Simulation summary

compound & space group & case & method & calculated band gap [eV] \\
\hline
Mg3Ga4Al2Te12 & P1 & - & DFT-r2SCAN & 1.94 \\
Ca11Fe2N10 & Cm & - & DFT-HSE06 & 1.60 \\
InMoF6 & R-3 & - & DFT-HSE06 & 3.48 \\
VRuGe & P-6m2 & - & HSE12s & 0.00 \\
SnSi2 & I41/amd & -1.5% equibiaxial strain in (001) & DFT-r2SCAN & 0.30 \\
Ba2CeBe2P4 & C2/m & - & DFT-HSE06 & 1.00 \\
NbRh5In4 & P4/mmm & - & DFT-r2SCAN & 0.00 \\
Sc6PAs5 & C2/m & (010) surface, 11.4 Å film & DFT-HSE06 & 0.00 \\